At the HSE06 level, La6Sb5P (C2/m) shows a computed band gap Eg of 0.00 eV.
At the GW (G₀W₀@r2SCAN) level, NbSbF10 (P-1, triclinic) shows a computed Eg (direct) of 9.75 eV, a quasiparticle residue at the top of the valence band of 0.79, a quasiparticle weight at the conduction band minimum of 0.83, a computed band gap with SOC of 9.75 eV and a computed spin-orbit-corrected direct band-gap energy of 9.75 eV.